Calculated properties

We ran PBEsol+DMFT on the magnesium iron tin oxide MgFeSn$_2$O$_6$ (No. 146) and found that its largest lasting moment of a d shell in the paramagnet is 3.863 μB and its largest instantaneous moment of a d shell is 3.882 μB.
We ran PBEsol+DMFT on intermetallic TiW$_4$ (No. 87) and found that its largest lasting moment of a d shell in the paramagnet is 0.090 μB, its largest instantaneous moment of a d shell is 1.588 μB and its mass enhancement of the quasiparticles is 1.038.
We ran PBEsol+DMFT on Sc6CrIr5 (Immm) (at 3 GPa) and found that its largest lasting moment of a d shell in the paramagnet is 3.686 μB and its largest instantaneous moment of a d shell is 3.869 μB.
We ran PBEsol+DMFT on L21 GaCo$_2$Hf and found that its largest lasting moment of a d shell in the paramagnet is 0.384 μB, its largest instantaneous moment of a d shell is 1.424 μB and its mass enhancement of the quasiparticles is 1.732.
We ran PBEsol+DMFT on an indium substitutional on gallium (In$_\text{Ga}$) in intermetallic TiCoPdGa (No. 216) (substitution level 1/8) and found that its largest lasting moment of a d shell in the paramagnet is 0.691 μB and its largest instantaneous moment of a d shell is 1.584 μB.
When Pb3ZrTiRuO9 (Amm2) (-1.2% biaxial strain in the (100) plane) is calculated with PBEsol+DMFT, the largest lasting moment of a d shell in the paramagnet is 1.542 μB and the largest instantaneous moment of a d shell is 1.968 μB.
When the lithium ruthenium fluoride LiRuF$_6$ (No. 149) is calculated with PBEsol+DMFT, the largest lasting moment of a d shell in the paramagnet is 2.603 μB and the largest instantaneous moment of a d shell is 2.833 μB.
When BaVP2 (P4/nmm) is calculated with PBEsol+DMFT, the largest lasting moment of a d shell in the paramagnet is 0.552 μB, the largest instantaneous moment of a d shell is 1.886 μB and the mass enhancement of the quasiparticles is 1.398.
When intermetallic SrCaNiZn (No. 160) is calculated with PBEsol+DMFT, the largest lasting moment of a d shell in the paramagnet is 0.034 μB and the largest instantaneous moment of a d shell is 0.832 μB.
We ran PBEsol+DMFT on the zinc nickel selenide ZnNi$_2$Se$_4$ (No. 141) and found that its largest lasting moment of a d shell in the paramagnet is 0.258 μB and its largest instantaneous moment of a d shell is 1.122 μB.
When Zn2GeVP4 (I-4) is calculated with PBEsol+DMFT, the largest lasting moment of a d shell in the paramagnet is 1.034 μB, the largest instantaneous moment of a d shell is 2.015 μB and the mass enhancement of the quasiparticles is 2.172.
We ran PBEsol+DMFT on corundum vanadium sesquioxide (No. 167) ((11-20) biaxial strain, ε = +2%) and found that its largest lasting moment of a d shell in the paramagnet is 1.131 μB, its largest instantaneous moment of a d shell is 1.902 μB and its mass enhancement of the quasiparticles is 3.176.
When a neutral Cl vacancy in Ag2PbMnCl6 (R-3) (30-atom cell) is calculated with PBEsol+DMFT, the largest lasting moment of a d shell in the paramagnet is 4.870 μB and the largest instantaneous moment of a d shell is 4.883 μB.
We ran PBEsol+DMFT on HfZrTiNi4As3P (Pm) and found that its largest lasting moment of a d shell in the paramagnet is 0.103 μB, its largest instantaneous moment of a d shell is 1.618 μB and its mass enhancement of the quasiparticles is 1.175.
We ran PBEsol+DMFT on Ir7Co (Fm-3m) and found that its largest lasting moment of a d shell in the paramagnet is 0.716 μB, its largest instantaneous moment of a d shell is 1.598 μB and its mass enhancement of the quasiparticles is 1.253.
When Pt$_2$VSSe$_5$ (No. 156) is calculated with PBEsol+DMFT, the largest lasting moment of a d shell in the paramagnet is 1.561 μB, the largest instantaneous moment of a d shell is 2.238 μB and the mass enhancement of the quasiparticles is 2.273.
We ran PBEsol+DMFT on the (100) surface plane of calcium iridium iron germanide CaIrFeGe$_2$ (No. 119) (d$_{slab}$ = 6.1 Å) and found that its largest lasting moment of a d shell in the paramagnet is 2.006 μB and its largest instantaneous moment of a d shell is 2.352 μB.
When TiRuAs (P-62m) is calculated with PBEsol+DMFT, the largest lasting moment of a d shell in the paramagnet is 0.143 μB, the largest instantaneous moment of a d shell is 1.597 μB and the mass enhancement of the quasiparticles is 1.184.
We ran PBEsol+DMFT on Rh$_2$LaSi$_2$N (No. 139) and found that its largest lasting moment of a d shell in the paramagnet is 0.050 μB, its largest instantaneous moment of a d shell is 1.158 μB and its mass enhancement of the quasiparticles is 1.033.
We ran PBEsol+DMFT on Sc3Hf2TaRu6 (Cmmm) and found that its largest lasting moment of a d shell in the paramagnet is 0.037 μB, its largest instantaneous moment of a d shell is 1.449 μB and its mass enhancement of the quasiparticles is 1.061.
When Fe5Al3 (Cmmm) (-0.75% uniaxial strain along [001]) is calculated with PBEsol+DMFT, the largest lasting moment of a d shell in the paramagnet is 2.060 μB and the largest instantaneous moment of a d shell is 2.438 μB.
We ran PBEsol+DMFT on the manganese cobalt germanide MnCoGe (No. 194) and found that its largest lasting moment of a d shell in the paramagnet is 2.744 μB and its largest instantaneous moment of a d shell is 3.090 μB.
We ran PBEsol+DMFT on the cobalt chromium selenide CoCr$_2$Se$_4$ (No. 12) ((001) biaxial strain, ε = -1.5%) and found that its largest lasting moment of a d shell in the paramagnet is 3.033 μB and its largest instantaneous moment of a d shell is 3.312 μB.
We ran PBEsol+DMFT on intermetallic NiCo$_3$ (No. 129) and found that its largest lasting moment of a d shell in the paramagnet is 0.821 μB, its largest instantaneous moment of a d shell is 1.623 μB and its mass enhancement of the quasiparticles is 2.152.